DFT results

With PET-MAD-S 1.6 (machine-learned potential), we obtain for CuGeP2 in I-42d, No. 122 a unit cell volume of 298.0 Å³ and a number of atoms in the cell of 16.
Calculations on ordered Cd0.5Zn0.5Te in I-42d, No. 122 with DFT (LDA) yield a unit cell volume (16 atoms) of 478.2 Å³.
Calculations on Ba4Ir2AuZn intermetallic in P-6m2, No. 187 with DFT-PBEsol yield a unit cell volume (8 atoms) of 288.9 Å³.
Calculations on NaAgPuSe3 (sodium silver plutonium selenide) in Cmcm, No. 63 with r²SCAN+rVV10 yield a unit cell volume of 599.0 Å³, a number of formula units Z of 4 and a volume per atom of 24.96 Å³.
With Buckingham (force field), we obtain for TiO2(B) in C2/m a unit cell volume of 286.5 Å³ and a number of atoms in the cell of 24.
Calculations on rock-salt sodium bromide in Fm-3m, No. 225 with DFT-PBE yield a unit cell volume of 219.0 Å³ and a number of formula units Z of 4.
With optB86b-vdW, we obtain for BiCl2I in C2/m, No. 12 a unit cell volume (16 atoms) of 563.0 Å³ and a volume per atom of 35.19 Å³.
With r²SCAN+rVV10, we obtain for Ag2CuO4P in C2/c, No. 15 a unit cell volume (64 atoms) of 823.7 Å³.
With r²SCAN+rVV10, we obtain for BaMgZnI6 (barium magnesium zinc iodide) in Pc, No. 7 a unit cell volume (18 atoms) of 697.1 Å³.
Calculations on YTi2Fe3 intermetallic in P4/mmm, No. 123 with mBEEF yield a unit cell volume (Z = 1) of 86.00 Å³.
With DFT-r2SCAN, we obtain for LuYPd2 intermetallic in Fm-3m, No. 225 a unit cell volume (16 atoms) of 330.7 Å³ and a volume per atom of 20.67 Å³.
With DFT-r2SCAN, we obtain for K2SiTe4Zn in C2, No. 5 a unit cell volume of 578.6 Å³ and a number of atoms in the cell of 16.